DFT results

Cr3Co intermetallic (space group #223) by DFT-PBEsol => volume of the conventional unit cell 87.08 Å³, number of atoms in the cell 8
YTi2Rh3 intermetallic (space group #123) by DFT-PBEsol => cell volume V (6 atoms) 96.54 Å³
Ga3Al2Sb3Bi2 (space group R3m) by DFT-PBEsol => unit cell volume (hexagonal axes, 30 atoms) 899.1 Å³
scandium indium gallium nitride (ScIn3GaN5) (space group #160) by DFT-r2SCAN => unit-cell volume (hexagonal axes) 435.3 Å³, number of formula units Z 3